DFT-r2SCAN gives Y2MgPd3 (space group P-3m1) a nearest neighbours (Mg–Pd) of 2.80 Å and a nearest neighbours (Y–Pd) of 2.88 Å.
r²SCAN+rVV10 predicts that amorphous Ge42Sb27Te31 (remark: a learned potential made the glass; this method failed its lab check; its conductivities tend to be low) has a Allen-Feldman thermal conductivity at 300 K of 0.169 W/(m K) and a thermal diffusivity at 300 K of 0.127 mm²/s.
PET-MAD-S 1.6 (machine-learned potential) gives ZrZn2Sb (space group I-4m2) a lowest optical phonon at the zone centre (negative if imaginary) of 58.33 cm⁻¹.
DFT-r2SCAN predicts that TiIn (space group P4/mmm) has a volume of 19 Å³/atom.